Simulation summary

## m-HfO2, In atom occupying a Hf lattice site paired with a Si atom occupying a Hf lattice site (InHf–SiHf)
PBE0 results
remark: the host may rearrange around In_Hf–Si_Hf(+1)
E(+/0) - E_VBM: 0.81 eV

## Zn2YLaAs2O2 in P4mm, No. 99, Y vacancy (VY)
r2SCAN with HSE06 band edges results
E(0/-) - E_VBM: 0.01 eV
E_CBM - E(0/-): 1.56 eV
E(-/2-) - E_VBM: 0.06 eV
E_CBM - E(-/2-): 1.51 eV
E(2-/3-) - E_VBM: 0.13 eV
E_CBM - E(2-/3-): 1.44 eV

## Hf3Lu4O12 in P-1, No. 2, Zr atom occupying a Lu lattice site (ZrLu), Wyckoff 2i, at 0.39 0.7 0.87 in direct coordinates
r2SCAN with HSE06 band edges results
remark: further charges may be stable
E(+/-) - E_VBM: 5.24 eV
E_CBM - E(+/-): 0.96 eV
E(-/3-) - E_VBM: 5.55 eV
E_CBM - E(-/3-): 0.65 eV

## LaSi2P6 in Cmc21, S on P's site, site 8b at 0.21 0.12 0.04
r2SCAN with HSE06 band edges results
E(+/-) - E_VBM: 1.26 eV
E_CBM - E(+/-): 0.19 eV

## Ta2Sr4O9 in P63/m, No. 176, Eu atom occupying a Sr lattice site (EuSr), at (0, 0, 0) on the 2b Wyckoff position
r2SCAN with HSE06 band edges results
E(+/0) - E_VBM: 3.42 eV
E_CBM - E(+/0): 2.47 eV
E(0/-) - E_VBM: 5.40 eV
E_CBM - E(0/-): 0.49 eV

## MgCu2GeTe4 in I-42m, No. 121, Cu vacancy (VCu)
HSE results
E(0/-) - E_VBM: 0.05 eV
E_CBM - E(0/-): 0.83 eV

## Al4C2SeS in I-4, No. 82, N atom occupying a S lattice site (NS)
HSE results
remark: further charges may be stable
E(0/-) - E_VBM: 0.35 eV
E_CBM - E(0/-): 1.94 eV

## In6PtGe2O9 in Fm-3m, No. 225, native O interstitial (O_{i})
r2SCAN with HSE06 band edges results
E(3+/2+) - E_VBM: 0.22 eV
E_CBM - E(3+/2+): 2.33 eV
E(2+/+) - E_VBM: 0.76 eV
E_CBM - E(2+/+): 1.79 eV
E(+/0) - E_VBM: 0.85 eV
E_CBM - E(+/0): 1.69 eV

## wurtzite AlN in P63mc, C on N's site next to Hf on Al's site
r²SCAN results
E(3+/+) - E_VBM: -0.64 eV
E(+/0) - E_VBM: 0.57 eV
E(0/-) - E_VBM: 4.98 eV

## antiperovskite SnSr3O in Pm-3m, No. 221, N atom occupying a Sn lattice site (NSn)
r2SCAN+rVV10 with HSE06 band edges results
remark: further charges may be stable
E(+/0) - E_VBM: 0.12 eV
E_CBM - E(+/0): 0.04 eV

## tetragonal SrSnO3 in I4/mcm, Sb on Sn's site
r2SCAN with HSE06 band edges results
E(+/0) - E_VBM: 3.46 eV
E_CBM - E(+/0): 0.01 eV

## Sb2S3 in C2/m, No. 12, S antisite on the Sb site (SSb), Wyckoff 4i, at 0.13 0 0.49 in direct coordinates
DD-RSH-CAM results
E(+/-) - E_VBM: 0.75 eV
E_CBM - E(+/-): 1.00 eV

## melt-quenched amorphous Zr0.3333O0.6667, Te atom occupying a Zr site (TeZr), site-to-site average
HSE results
remark: this method failed its lab check; a learned potential made the glass
E(2+/0) - E_VBM: 2.18 eV
E_CBM - E(2+/0): 3.03 eV

## Sr2TiO3F2 in P4/nmm, N on O's site, site 4f at 0.75 0.25 0.29
HSE results
E(0/-) - E_VBM: 1.86 eV
E_CBM - E(0/-): 2.10 eV

## RuVAs in F-43m, No. 216, Ge atom occupying an As lattice site (Ge_{As})
r2SCAN with HSE06 band edges results
E(0/-) - E_VBM: 0.01 eV
E_CBM - E(0/-): 1.16 eV

## AlZn2O2N in Cmc21, No. 36, C atom occupying a N lattice site (CN)
r2SCAN with HSE06 band edges results
remark: further charges may be stable
E(+/0) - E_VBM: 1.15 eV
E_CBM - E(+/0): 2.17 eV
E(0/-) - E_VBM: 2.19 eV
E_CBM - E(0/-): 1.12 eV

## anatase (TiO2), Zn in an interstitial position (Zn_{i})
DD-RSH-CAM results
remark: further charges may be stable
E(2+/+) - E_VBM: 3.98 eV

## ZnCdSe2 in Cm, No. 8, F atom occupying a Se lattice site (FSe), crystallographic site 2a located at 0.44, 0, 0.79
r2SCAN+rVV10 with HSE06 band edges results
E(+/-) - E_VBM: 1.50 eV
E_CBM - E(+/-): 0.34 eV

## BeAs2 in C2/c, No. 15, Ge atom occupying an As lattice site (GeAs), Wyck. 8f, x/a = 0.24, y/b = 0.31, z/c = 0.25
HSE results
E(0/-) - E_VBM: 0.03 eV
E_CBM - E(0/-): 0.98 eV

## GaN, In atom occupying a Ga lattice site paired with F in an interstitial position (In_{Ga}–F_{i})
r²SCAN results
remark: In_Ga–F_i(+1) is lower with its parts further apart; In_Ga–F_i can rearrange into a lower defect; the host may rearrange around In_Ga–F_i(+1)
E(+/-) - E_VBM: -0.07 eV

## HP3-SiS2, native Si interstitial (Si_{i})
r2SCAN with HSE06 band edges results
E(4+/3+) - E_VBM: 0.27 eV
E_CBM - E(4+/3+): 3.93 eV
E(3+/2+) - E_VBM: 0.29 eV
E_CBM - E(3+/2+): 3.91 eV
E(2+/0) - E_VBM: 2.07 eV
E_CBM - E(2+/0): 2.13 eV

## diopside (MgCaSi2O6), Si antisite on the Mg site (SiMg)
HSE results
remark: further charges may be stable
E(2+/0) - E_VBM: 5.20 eV
E_CBM - E(2+/0): 1.81 eV

## Hf2ON2 in P1, S on N's site, site 1a at 0.5 0.26 0.03
r2SCAN with HSE06 band edges results
E(+/-) - E_VBM: 2.92 eV

## β-Li3PO4 in Pmn21, interstitial H
r2SCAN with HSE06 band edges results
E(+/-) - E_VBM: 4.83 eV
E_CBM - E(+/-): 3.18 eV